Computed values

TlLaAsCl in R3m / PBEsol / cell volume (hexagonal axes) 383.7 Å³ / number of formula units Z 3
LiTiRuBi in F-43m / optPBE-vdW / cell volume (Z = 4) 265.7 Å³
LaAgO3 in Pnma / r2SCAN / cell volume (20 atoms) 285.0 Å³
Sc2Hf3N4 in P-3m1 / WC / cell volume 113.1 Å³ / number of formula units Z 1
chalcopyrite CuGaSe2 / PET-OMAD-S (machine-learned potential) / cell volume (16 atoms) 343.7 Å³
TiC2O6 in C222 / SevenNet-l3i5 (machine-learned potential) / cell volume (Z = 2) 205.5 Å³
YIrGa in Pnma / r2SCAN / cell volume 227.4 Å³ / number of formula units Z 4
In4AlGaP2As4 in Cm / PBEsol / cell volume 609.5 Å³ / number of atoms in the cell 24
Cs2Pt2Cd in R-3m / r²SCAN+rVV10 / cell volume (hexagonal axes, Z = 3) 626.4 Å³ / volume per atom 41.76 Å³
Sb4SiSe2S6 in R3m / PBEsol+D3 / cell volume (hexagonal axes) 982.2 Å³ / number of atoms in the cell 39
Au4AgGa in Cmmm / SG4 / cell volume 200.0 Å³ / number of atoms in the cell 12
Hf4Zr2GaBi2 in Amm2 / MACE-MPA-0 (machine-learned potential) / cell volume (Z = 2) 399.1 Å³
YPdRuO5 in Pnma / r2SCAN / cell volume (64 atoms) 821.8 Å³
AgBe15Ge16P32 in P-4 / r2SCAN / cell volume 1132 Å³ / number of atoms in the cell 64
scheelite-type SrMoO4 / r²SCAN+rVV10 / cell volume (Z = 4) 344.9 Å³
BaNi2As2 in C2/m / MACE-MPA-0 (machine-learned potential) / cell volume (10 atoms) 204.4 Å³